Computed values

CuPd4Se [C2/m] was studied in MACE-MPA-0 (machine-learned potential), where its unit cell volume equals 183.8 Å³, its number of atoms in the cell equals 12 and its volume per atom equals 15.31 Å³.
InGa2P3 [C222] was studied in PBEsol, where its unit cell volume (Z = 4) equals 522.4 Å³.
Ti6Nb2Pd3Pt [I4mm] was studied in r2SCAN, where its unit cell volume (Z = 2) equals 386.9 Å³ and its volume per atom equals 16.12 Å³.
Cd6Se5Te [P3m1] was studied in PBEsol, where its unit cell volume (12 atoms) equals 349.2 Å³.